Computed values

hafnium(IV) oxide (HfO$_2$) (Pca2$_1$), aluminum at the hafnium position neighboring lanthanum at the hafnium position by r2SCAN (remark: the host may rearrange around Al_Hf–La_Hf(0)) → association energy (positive = bound) for $\mathrm{Al_{Hf}}^{×}$ + $\mathrm{La_{Hf}}^{×}$ → ($\mathrm{Al_{Hf}}$-$\mathrm{La_{Hf}}$)$^{×}$ 1.24 eV
BaLaCuO$_2$(BO$_3$) (P4bm), absolute temperature 300 K by r2SCAN → lattice thermal conductivity (κ$_l$) along [100] 3.0 W m⁻¹ K⁻¹, lattice thermal conductivity along [010] 3.0 W m⁻¹ K⁻¹, LTC along the c-axis 1.4 W m⁻¹ K⁻¹
cesium sodium cerium fluoride Cs4Na3CeF12 (Im-3m, no. 229) by r2SCAN → V/N 19 Å^3/atom
Ag$_2$TeS$_2$Se (Cmc2$_1$), (010) facet, film thickness 12.6 Å by r2SCAN → surface ionization potential 5.6 eV
Y$_2$CoAs (Amm2) by r2SCAN → highest spin moment in any atom-centred sphere 1.55 μB
alpha-mercury(I) molybdate (C2/c), hole carriers by HSE06+SOC → Seebeck coefficient α for a doping density of 1e+18/cm³ at 300 K 511 μV/K, Seebeck coefficient α for a doping density of 1e+19/cm³ at 300 K 316 μV/K, Seebeck coefficient α for a doping density of 1e+20/cm³ at 300 K 148 μV/K, Seebeck coefficient α for a doping density of 1e+21/cm³ at 300 K 70 μV/K
BaSr2F8 (Cm) by r2SCAN → splitting between the top valence band and the next same-spin band 0.00 eV, absolute VBM↑–VBM↓ separation 0.04 eV
RbPtSi (Cmce) by r2SCAN → average Bader volume per Rb atom 30.0 Å3, average Bader volume per Pt atom 37.5 Å3, average Bader volume per Si atom 19.6 Å3
non-crystalline La-Si-Hf-O (cation ratio La:Si:Hf = 58:24:18) by r2SCAN with HSE06's shift (remark: a learned potential made the glass) → theoretical Tauc gap 5.596 eV, refractive index at 633 nm 1.947
Pt4AuSe8 (F-43m) by r2SCAN → plasma energy ħω_p 2.37 eV, Fermi velocity v$_F$ (rms) 3.29 ×10⁵ m/s, resistivity–mean free path product (ρλ) 31.8 ×10⁻¹⁶ Ω m²
CaMg$_3$ (Cmcm) by r2SCAN → reflectance at 450 nm 76 %, reflectance at 550 nm 82 %, reflectance at 633 nm 82 %, reflectance at 650 nm 82 %
BeHg$_2$Zn$_2$Te$_5$ (R3m) by r2SCAN+D3(BJ)-ATM → directionally averaged hole effective mass (harmonic mean) 0.172 m₀
C$_8$H$_{10}$BLiO$_{10}$ (P$\bar{1}$) by r2SCAN+rVV10 → stiffness coefficient c$_{24}$ 0.2 GPa, stiffness coefficient c$_{25}$ -0.3 GPa, stiffness coefficient c$_{26}$ -1.5 GPa, stiffness coefficient c$_{34}$ 1.5 GPa, stiffness coefficient c$_{35}$ 0.4 GPa, stiffness coefficient c$_{36}$ 2.5 GPa
SbTe$_2$Se$_6$ (C2/m) by r2SCAN+rVV10 → N(E$_F$) with SOC 0.30 per eV per atom
CaPd$_5$Ga$_2$ (Immm) by r2SCAN → V$_{zz}$ at the Ca nucleus 1.35 ×10²¹ V/m², EFG asymmetry parameter η at the Ca site 0.13, Ca quadrupolar coupling magnitude 1.33 MHz, highest ν$_{NQR}$(Ca) 0.285 MHz, V$_{zz}$ at the Ga nucleus 4.83 ×10²¹ V/m², EFG asymmetry parameter η at the Ga site 0.89
Sr$_2$PtRhO$_6$ (C2/m) by HSE06 → theoretical bandgap energy 1.4 eV
Ca2LuRuO6 (P21/c) by r2SCAN and HSE06 → optical permittivity ε$_{opt}$ 4.95, ionic dielectric constant 17.4, RI 2.22, optical birefringence 0.038, reflectance in the transparent region below the gap 0.144, electronic polarizability volume 16.9 Å³ per formula unit
Mg4AgZn (I422) by r2SCAN → total DOS at the Fermi energy 0.29 per eV per atom
CaAg$_2$V$_4$O$_{12}$ (P4/nbm) by r2SCAN → rms atomic displacement of silver per Cartesian direction at 298 K 0.119 Å, rms atomic displacement of calcium per Cartesian direction at 298 K 0.093 Å, rms atomic displacement of vanadium per Cartesian direction at 298 K 0.088 Å, rms atomic displacement of oxygen per Cartesian direction at 298 K 0.113 Å
Hf2ZrC3 (P-3m1) by HSE06 → theoretical bandgap energy 0.0 eV
Ra$_2$GdTaO$_6$ (Fm$\bar{3}$m) by HSE06 → theoretical minimum direct band gap 4.95 eV, theoretical energy gap including spin-orbit interaction 4.82 eV
Ca$_5$PdPt$_2$ (I4/mcm) by r2SCAN → Ca 3d partial density of states at the Fermi level per eV per Ca atom 0.26, Pd 4d partial density of states at the Fermi level per eV per Pd atom 0.068, Pt 5d partial density of states at the Fermi level per eV per Pt atom 0.11
olivine-type calcium thiosilicate by r2SCAN → specific isochoric heat capacity c$_v$ at T = 298 K 0.645 J g⁻¹ K⁻¹
thorium(IV) oxide (ThO$_2$) (Fm$\bar{3}$m) by SCAN → bulk modulus B 203 GPa [experimental value: bulk modulus 193 GPa (fluorite)]
MgGaON (Pca2$_1$) by r2SCAN → hole effective mass along the c axis 0.66 m₀, effective mass of holes in the a direction 2.9 m₀
YNiAl (P$\bar{6}$2m) by r2SCAN → interband ε$_2$ at 0.5 eV 48, interband ε$_2$ at 0.75 eV 37, interband ε$_2$ at 1 eV 29, interband ε$_2$ at 1.25 eV 22, interband ε$_2$ at 1.5 eV 15, interband ε$_2$ at 2 eV 21
Ti$_4$Zn$_3$Al (Pmmm) by r2SCAN → bulk modulus B 115 GPa
Cs$_2$KFeCl$_6$ (Fm$\bar{3}$m) by r2SCAN+U+rVV10 → nearest-neighbour bond length d(Fe–Cl) 2.39 Å, nearest-neighbour bond length d(K–Cl) 2.93 Å, nearest-neighbour bond length d(Cs–Cl) 3.77 Å
Sr$_3$GeS$_4$ (Pmn2$_1$), CB electrons by HSE06+SOC → highest power factor normalised by the relaxation time at 600 K with a Seebeck coefficient of magnitude no less than 100 microvolts per K 21 ×10¹⁰ W/(m K² s)
Rb2CuBr3 (Pnma) by r2SCAN+rVV10 → energy above the convex hull 0.0 meV/atom, cohesive energy E$_c$ 3.15 eV per atom, crystal density 4.14 g/cm³
AgMnRhCl$_6$ (P$\bar{3}$1c) by r2SCAN+U → theoretical bandgap energy 1.7 eV
K$_2$Ta$_2$Se$_3$S (P3m1) by r2SCAN → lowest zone-center optical phonon frequency (negative if imaginary) 36.23 cm-1